Simulation summary

We ran M06-SX on Li2GeSTe2 (P3m1) and found that its mean density of states in a window of roughly ±0.2 eV centred on EF is 0.278 states/eV per atom.